Computed values

Zr₉Nb₄O₃ in P6₃/mmc by r2SCAN -> Zr 4d PDOS at EF (states/eV/Zr atom) 0.57, Nb 4d PDOS at EF (states/eV/Nb atom) 0.68, O 2p PDOS at EF (states/eV/O atom) 0.036
Zr₅C₃N₂ in R-3m by r2SCAN -> Zr 4d PDOS at EF (states/eV/Zr atom) 0.29, C 2p PDOS at EF (states/eV/C atom) 0.10, N 2p PDOS at EF (states/eV/N atom) 0.11